Calculated properties

formula  symmetry  method  r2SCAN E_g w/o SOC [eV]
Cs₄Au₂HBr  No. 10  DFT-r2SCAN  2.41
Cs₄CdGe₂O₇  No. 2  DFT-r2SCAN  2.77
BaMgO2  P3121  DFT-r2SCAN  3.79
C₁₄H₁₄N₂Na₂O₅  No. 7  DFT-r2SCAN  2.94
SrCa₂O₃  No. 164  DFT-r2SCAN  3.95
RbMgAlCl₆  No. 163  DFT-r2SCAN  5.90
CsHgScSe₃  No. 63  DFT-r2SCAN  1.77
Cs₃Ge₂Cl₉  No. 156  DFT-r2SCAN  1.76
K₂NaSb  No. 194  DFT-r2SCAN  0.90
WMo₃Se₂S₆  No. 187  DFT-r2SCAN  0.82
RbTlGeO₂S  No. 2  DFT-r2SCAN  2.69
full-Heusler Fe₂NbAl  -  DFT-r2SCAN  0.60